When SiS2 (No. 14) (fixed GeS2 cell) is calculated with r2SCAN+rVV10, the min. optical phonon freq. at Γ (imag. as negative) is 19.42 cm^-1.

When the Ca-Au-In compound Ca2AuIn (No. 123) is calculated with DFT (PBEsol), the min. optical phonon freq. at Γ (imag. as negative) is 66.81 cm^-1.

When rubidium lithium hafnium fluoride (RbLiHfF6) (No. 149) is calculated with DFT (r2SCAN), the min. optical phonon freq. at Γ (imag. as negative) is 62.54 cm^-1, the orientationally averaged electronic relative permittivity εr,∞ is 1.927, the mean long-wavelength refractive index is 1.388 and the linear birefringence (e-ray index minus o-ray index) is -0.016.

When the V-Pd compound V5Pd (No. 65) (fixed Nb5Pd cell) is calculated with DFT (PBEsol), the min. optical phonon freq. at Γ (imag. as negative) is 42.53 cm^-1.

When Li2KAsS4 (No. 121) is calculated with SevenNet-0 (machine-learned potential), the min. optical phonon freq. at Γ (imag. as negative) is 72.20 cm^-1.

When the Sc-Ni-Cu compound ScNi4Cu (No. 216) (pressurized to 2 GPa) is calculated with HISS, the min. optical phonon freq. at Γ (imag. as negative) is 123.8 cm^-1.

We ran PET-OMat-S (machine-learned potential) on the Hf-Rh-Cu compound Hf2RhCu3 (No. 99) (pressurized to 8 GPa) and found that its min. optical phonon freq. at Γ (imag. as negative) is 79.94 cm^-1.

We ran CHGNet 0.3.0 (machine-learned potential) on the Ba-Cu-Au compound Ba2CuAu (No. 194) (+1.5% axial strain along [1-100] at fixed cross-section) and found that its min. optical phonon freq. at Γ (imag. as negative) is 11.16 cm^-1.

We ran SevenNet-l3i5 (machine-learned potential) on Mn2As (P4/nmm) and found that its min. optical phonon freq. at Γ (imag. as negative) is 83.12 cm^-1.

When AlAgSiSe4 (No. 82) is calculated with SevenNet-0 (machine-learned potential), the min. optical phonon freq. at Γ (imag. as negative) is 47.46 cm^-1.

We ran DFT (PBEsol) on MgYGaO4 (Imma) and found that its min. optical phonon freq. at Γ (imag. as negative) is 66.94 cm^-1, its orientationally averaged electronic relative permittivity εr,∞ is 3.973, its κl,avg (300 K) is 6.933 W/(m K), its Tr(κL)/3 at 300 K with zero isotopic mass variance is 6.953 W/(m K) and its mean long-wavelength refractive index is 1.993.

We ran DFT (PBEsol) on ordered Mg0.25Cd0.5Hg0.25S (No. 6) (+2.4% axial strain along [001] at fixed cross-section) and found that its min. optical phonon freq. at Γ (imag. as negative) is 31.16 cm^-1.

We ran vdW-DF-cx on the Zr-Ag-Ga compound ZrAgGa (No. 216) and found that its min. optical phonon freq. at Γ (imag. as negative) is 165.7 cm^-1.

We ran DFT (r2SCAN) on barium aluminum oxide (BaAl2O4) (No. 5) (uniaxial strain ε = -2.4% along [001]) and found that its min. optical phonon freq. at Γ (imag. as negative) is 35.84 cm^-1, its orientationally averaged electronic relative permittivity εr,∞ is 2.859 and its mean long-wavelength refractive index is 1.691. When unstrained BaAl2O4 (P63) is measured, the refractive index is 1.683 (at 589 nm).

We ran PET-OMat-S (machine-learned potential) on Co3PtN (Pm-3m) and found that its min. optical phonon freq. at Γ (imag. as negative) is 122.8 cm^-1.

We ran PET-MAD-S 1.6+D3(BJ) (machine-learned potential) on LuClAt2 (R3m) and found that its min. optical phonon freq. at Γ (imag. as negative) is 45.22 cm^-1.

We ran DFT (r2SCAN) on Y2ZnTiO6 (R-3) and found that its min. optical phonon freq. at Γ (imag. as negative) is -64.70 cm^-1, its orientationally averaged electronic relative permittivity εr,∞ is 4.841, its mean long-wavelength refractive index is 2.200 and its linear birefringence (e-ray index minus o-ray index) is -0.035.

We ran PET-MAD-S 1.6 (machine-learned potential) on yttrium scandium rhodium silicide (Y3Sc3RhSi2) (No. 189) and found that its min. optical phonon freq. at Γ (imag. as negative) is 80.89 cm^-1.

We ran CAM-B3LYP on LaGe2NbO8 (I-4) and found that its min. optical phonon freq. at Γ (imag. as negative) is 93.21 cm^-1.

We ran PET-OMAD-S+D3(BJ) (machine-learned potential) on copper tin chloride (Cu2SnCl6) (No. 146) and found that its min. optical phonon freq. at Γ (imag. as negative) is 63.51 cm^-1.

We ran DFT (PBEsol) on gold aluminum sulfide (AuAlS2) (No. 15) (biaxial ε∥ = -0.75%, (001) plane) and found that its min. optical phonon freq. at Γ (imag. as negative) is 54.40 cm^-1.

We ran DFT (r2SCAN) on the Sc-Hf-Cu compound Sc2HfCu (No. 123) and found that its min. optical phonon freq. at Γ (imag. as negative) is 100.2 cm^-1.

When Cd6SSe2Te3 (Pmm2) is calculated with Stillinger-Weber (force field), the min. optical phonon freq. at Γ (imag. as negative) is 45.48 cm^-1.

When Zn3PbS2Se2 (No. 6) (fixed HgZn3S2Se2 cell) is calculated with hybrid DFT (HSE06), the min. optical phonon freq. at Γ (imag. as negative) is 25.66 cm^-1.